ScSi2 in Fm-3m was studied in DFT-r2SCAN, where its formation energy equals 0.13 eV per atom. Sr₃MgGe₂O₈ in C2/c, monoclinic was studied in DFT-r2SCAN, where its electron mass (at 25° from a) equals 0.41 m_e, its electron mass (along b) equals 0.42 m_e and its electron mass (at 9° from [101]) equals 0.43 m_e. Ca₃Bi₂ (calcium bismuthide) in R-3, rhombohedral was studied in DFT-PBEsol (remark: without LO-TO splitting), where its highest zone-center phonon equals 206 cm⁻¹. Within mBJ, Hg₃AsI₃ in Pm, monoclinic is found to have an electron effective mass of 0.12 electron masses. Within r2SCAN+rVV10, tetragonal HfO₂(101) on a trigonal La₂O₂S(0001) substrate is found to have a work of separation of 1.49 J/m², a shortest distance across of 2.03 Å and an interface dipole of 2.00 eV. Within DFT-HSE06, K₂Sb₂Se₃S in P1, triclinic is found to have a computed band gap of 1.84 eV. Within r2SCAN+U+rVV10, LiV(HPO4)2 in P21212 (element: Li) is found to have a mean binding energy of the Li of 4.05 eV, a mean voltage for removing all the Li of 4.05 V, a swelling with the Li, against the emptied crystal of 1.2 % and an energy above rivals with all the Li removed of 21 meV per atom. rubidium sodium copper fluoride (Rb₃NaCu₂F₉) in P-3m1, trigonal was studied in DFT-r2SCAN, where its energy above hull equals 24 meV/atom, its cohesive energy equals 3.78 eV/atom and its density equals 4.53 g/cm³. magnesium manganese iodide (Mg₂MnI₆) in P-31m, trigonal was studied in r2SCAN+U+rVV10 shifted to the HSE06 gap, where its refractive index at long wavelengths equals 2.09, its electronic permittivity equals 4.35, its refractive index at 589 nm equals 2.15, its birefringence at long wavelengths equals 0.040, its birefringence at 589 nm equals 0.047 and its Abbe number equals 22. the (10-12) intermetallic Mn₃Ni₂Rh surface in P-3m1, trigonal was studied in DFT-r2SCAN, where its surface energy equals 2.16 J/m². Rb2SrCdBi2 in Pmc21 was studied in r2SCAN+rVV10, where its volume equals 36.7 Å³ per atom. Within r2SCAN + spin-orbit coupling, electron carriers in strontium calcium hafnium oxide (SrCa₃Hf₄O₁₂) in Pm, monoclinic is found to have a Seebeck coefficient at 600 K (doping 1e+18 per cm³) of -616 μV/K, a Seebeck coefficient at 600 K (doping 1e+19 per cm³) of -419 μV/K, a Seebeck coefficient at 600 K (doping 1e+20 per cm³) of -236 μV/K and a Seebeck coefficient at 600 K (doping 1e+21 per cm³) of -106 μV/K.